First-principles data

Compound & Symmetry & Case & Theory & Remark & Result & measured \\
\hline
Al3PN2 & I-4m2 & - & DFT-PBEsol & - & elastic constant C$_{44}$ 95.24 GPa; ν (Hill average) 0.292; Vickers hardness predicted by an empirical model 10.71 GPa; polycrystalline P-wave velocity 9.053 km s⁻¹; polycrystalline transverse sound velocity 4.910 km s⁻¹; Debye temperature (elastic) 690.7 K & - \\
TiWRuC & P-6m2, #187 & - & PET-MAD-S 1.6 (machine-learned potential) & - & elastic constant C$_{44}$ 64.60 GPa; ν (Hill average) 0.321; polycrystalline P-wave velocity 5.879 km s⁻¹; polycrystalline transverse sound velocity 3.022 km s⁻¹; Debye temperature (elastic) 432.6 K & - \\
In$_{2}$GaSb$_{3}$ & I-4m2, #119 & - & DFT-PBEsol & - & elastic constant C$_{44}$ 29.12 GPa; ν (Hill average) 0.286; Vickers hardness predicted by an empirical model 3.410 GPa; polycrystalline P-wave velocity 3.651 km s⁻¹; polycrystalline transverse sound velocity 2.000 km s⁻¹; Debye temperature (elastic) 207.9 K & - \\
A-La$_{2}$O$_{3}$ & - & at 2 GPa & PET-OMAD-S (machine-learned potential) & doubtful: it relaxed to a cell whose proportions differ from the given one's by over 8% & elastic constant C$_{44}$ 31.57 GPa; ν (Hill average) 0.255; polycrystalline P-wave velocity 5.283 km s⁻¹; polycrystalline transverse sound velocity 3.031 km s⁻¹; Debye temperature (elastic) 401.4 K & La2O3 (P-3m1) at ambient pressure: Debye temperature 433 K \\
fcc Ca & Fm-3m, #225 & - & DFT-PBEsol & - & elastic constant C$_{44}$ 13.92 GPa; orientationally averaged unscreened plasma frequency 4.133 eV; ρ$_{0λ}$ averaged over transport directions 11.70 10⁻¹⁶ Ω m²; ν (Hill average) 0.302; polycrystalline P-wave velocity 4.198 km s⁻¹; polycrystalline transverse sound velocity 2.237 km s⁻¹ & C44 16 GPa, Poisson's ratio 0.305, longitudinal speed of sound 4.39 km/s, transverse speed of sound 2210 m/s (α (Cu type, fcc)) \\
rhombohedral LaOF & - & - & PET-OMAD-S (machine-learned potential) & - & elastic constant C$_{44}$ 62.32 GPa; ν (Hill average) 0.206; polycrystalline P-wave velocity 6.094 km s⁻¹; polycrystalline transverse sound velocity 3.709 km s⁻¹; Debye temperature (elastic) 480.7 K & - \\
ScAu & Pm-3m, #221 & - & DFT-PBEsol & - & elastic constant C$_{44}$ 57.05 GPa; ν (Hill average) 0.328; polycrystalline P-wave velocity 4.097 km s⁻¹; polycrystalline transverse sound velocity 2.075 km s⁻¹; Debye temperature (elastic) 259.9 K & - \\
V$_{3}$HfCN$_{3}$ & P4mm, #99 & - & SevenNet-0 (machine-learned potential) & - & elastic constant C$_{44}$ 6.11 GPa; ν (Hill average) 0.432; polycrystalline P-wave velocity 6.000 km s⁻¹; polycrystalline transverse sound velocity 2.070 km s⁻¹; Debye temperature (elastic) 327.3 K & - \\
AlWMoNi & F-43m & - & DFT-PBEsol & - & elastic constant C$_{44}$ 99.56 GPa; orientationally averaged unscreened plasma frequency 4.271 eV; ρ$_{0λ}$ averaged over transport directions 9.635 10⁻¹⁶ Ω m²; ν (Hill average) 0.363; polycrystalline P-wave velocity 5.406 km s⁻¹; polycrystalline transverse sound velocity 2.504 km s⁻¹ & - \\
sphalerite-type CdSe & - & - & DFT-PBEsol & - & elastic constant C$_{44}$ 22.42 GPa; ν (Hill average) 0.366; polycrystalline P-wave velocity 3.591 km s⁻¹; polycrystalline transverse sound velocity 1.652 km s⁻¹; Debye temperature (elastic) 182.0 K & CdSe (P63mc): Poisson's ratio 0.37, longitudinal speed of sound 3.86 km/s (single crystal, 300 K, piezoelectrically active mode), transverse speed of sound 1.54 km/s (single crystal, 300 K, piezoelectrically active shear mode), Debye temperature 181 K \\
TiNbMoRh & F-43m, #216 & - & DFT-r2SCAN & - & elastic constant C$_{44}$ 73.36 GPa; orientationally averaged unscreened plasma frequency 4.020 eV; ρ$_{0λ}$ averaged over transport directions 15.11 10⁻¹⁶ Ω m²; ν (Hill average) 0.309; polycrystalline P-wave velocity 6.159 km s⁻¹; polycrystalline transverse sound velocity 3.235 km s⁻¹ & - \\
MgGeN2 & R-3m & - & PET-OMAD-S (machine-learned potential) & - & elastic constant C$_{44}$ 123.6 GPa; ν (Hill average) 0.187; polycrystalline P-wave velocity 8.501 km s⁻¹; polycrystalline transverse sound velocity 5.276 km s⁻¹; Debye temperature (elastic) 818.7 K & - \\
Al2PSb & P-4m2 & - & PET-OMAD-S (machine-learned potential) & - & elastic constant C$_{44}$ 42.19 GPa; ν (Hill average) 0.282; Vickers hardness predicted by an empirical model 5.008 GPa; polycrystalline P-wave velocity 5.574 km s⁻¹; polycrystalline transverse sound velocity 3.073 km s⁻¹; Debye temperature (elastic) 351.4 K & - \\
ZnTe & F-43m & - & DFT-PBEsol & - & elastic constant C$_{44}$ 32.29 GPa; ν (Hill average) 0.299; polycrystalline P-wave velocity 3.829 km s⁻¹; polycrystalline transverse sound velocity 2.050 km s⁻¹; Debye temperature (elastic) 224.8 K & C44 30.8 GPa (cubic), Poisson's ratio 0.31, longitudinal speed of sound 3.8 km/s (298 K), Debye temperature 223 K (zincblende, from elastic constants, low-temperature limit) \\
In$_{2}$AlN$_{2}$As & I-4m2, #119 & - & PET-OMAD-S (machine-learned potential) & - & elastic constant C$_{44}$ 28.10 GPa; ν (Hill average) 0.383; Vickers hardness predicted by an empirical model 4.262 GPa; polycrystalline P-wave velocity 5.017 km s⁻¹; polycrystalline transverse sound velocity 2.185 km s⁻¹; Debye temperature (elastic) 286.7 K & - \\
KNbS$_{2}$ & P6$_{3}$/mmc, #194 & - & PET-OMAD-S (machine-learned potential) & - & elastic constant C$_{44}$ 43.95 GPa; ν (Hill average) 0.272; polycrystalline P-wave velocity 5.550 km s⁻¹; polycrystalline transverse sound velocity 3.108 km s⁻¹; Debye temperature (elastic) 382.5 K & - \\